Computed values

Crystal; Space group; Theory; Zero-frequency electronic refractive index (directional average)
Al3InN6Sc2; P-3m1; GGA-PBEsol; 2.792